Computed values

Calculations on LiTlSe2 (space group I-42d) with r2SCAN+rVV10 yield a Li–Se nearest-neighbor distance of 2.52 Å and a Tl–Se nearest-neighbor distance of 2.66 Å.

With r2SCAN+rVV10, we obtain for NaPuSn2Cl8 (space group P-1) a Sn–Cl nearest-neighbor distance of 2.57 Å, a Pu–Cl nearest-neighbor distance of 2.71 Å and a Na–Cl nearest-neighbor distance of 2.76 Å.

Calculations on aluminum monoxycarbide (space group R-3m) with DFT (r2SCAN) yield an Al–O nearest-neighbor distance of 1.89 Å and an Al–C nearest-neighbor distance of 1.93 Å.

With DFT (r2SCAN), we obtain for Mg4MnS5 (space group C2/m) a Mg–S nearest-neighbor distance of 2.60 Å and a Mn–S nearest-neighbor distance of 2.60 Å.

With DFT (r2SCAN), we obtain for Sc2GeN (space group R-3m) a Sc–N nearest-neighbor distance of 2.23 Å and a Sc–Ge nearest-neighbor distance of 2.85 Å.

With r2SCAN+rVV10, we obtain for KLiCa2Cl6 (space group R3) a Li–Cl nearest-neighbor distance of 2.64 Å, a Ca–Cl nearest-neighbor distance of 2.69 Å and a K–Cl nearest-neighbor distance of 2.96 Å.

With DFT (r2SCAN), we obtain for Bi2GaO5 (space group C2/c) a Ga–O nearest-neighbor distance of 1.83 Å and a Bi–O nearest-neighbor distance of 2.15 Å.

With r2SCAN+rVV10, we obtain for tantalum diselenide (space group P-1) a Ta–Se nearest-neighbor distance of 2.51 Å.

Calculations on RhAu2Zn5 (space group I4/mmm) with DFT (r2SCAN) yield a Rh–Zn nearest-neighbor distance of 2.64 Å, a nearest-neighbour Zn–Zn distance of 2.64 Å and an Au–Zn nearest-neighbor distance of 2.67 Å.

With DFT (r2SCAN), we obtain for BaAgSn (space group Imm2) an Ag–Sn nearest-neighbor distance of 2.94 Å, a Ba–Ag nearest-neighbor distance of 3.48 Å and a Ba–Sn nearest-neighbor distance of 3.48 Å.

Calculations on SrCuRuO6 (space group C2) with r2SCAN+U yield a Ru–O nearest-neighbor distance of 1.75 Å, a Cu–O nearest-neighbor distance of 1.80 Å and a Sr–O nearest-neighbor distance of 2.47 Å.

With DFT (r2SCAN), we obtain for Fe7Ge4 (space group Cmcm) a Fe–Ge nearest-neighbor distance of 2.40 Å and a nearest-neighbour Fe–Fe distance of 2.50 Å.